Cs2Sr(N3)4 (space group Cmcm); DFT-r2SCAN; magnetic moment per atom 0.0 μ_B/atom